Calculated properties

| Crystal | Symmetry | Method | Hydrostatic bulk modulus [GPa] |
|---|---|---|---|
| tetragonal Ti8FeRh3 | P4/mmm, #123 | r2SCAN meta-GGA | 142 |
| monoclinic Ge3As2P | C2/m, #12 | r2SCAN+rVV10 | 23.4 |
| triclinic Bi3MgZn2O8 | P-1, #2 | r2SCAN meta-GGA | 68.5 |
| MgAl2TeSe3 | P1 | r2SCAN+rVV10 | 37.6 |
| cubic La3Bi5O12 | I-43m, #217 | r2SCAN meta-GGA | 55.6 |
| rhombohedral Ti4Cu3Ga | R-3m, #166 | r2SCAN meta-GGA | 130 |
| Sr2NiZn2P3 | P63/mmc | r2SCAN meta-GGA | 74.9 |
| tetragonal CaLa5Ag4 | P4/mmm, #123 | r2SCAN meta-GGA | 39.3 |
| cubic Sr4MgRh3O12 | Im-3m, #229 | r2SCAN meta-GGA | 151 |
| tetragonal WNiIr2 | I4/mmm, #139 | r2SCAN meta-GGA | 333 |
| monoclinic CaGe3Se4 | Pm, #6 | r2SCAN meta-GGA | 34.8 |
| monoclinic Cs2S2O3·H2O | C2/m, #12 | r2SCAN meta-GGA | 19.0 |
| YCuW2O8 | P2/c | r2SCAN meta-GGA | 88.3 |
| tetragonal Pd3Pt4Al | I4/mmm, #139 | r2SCAN meta-GGA | 224 |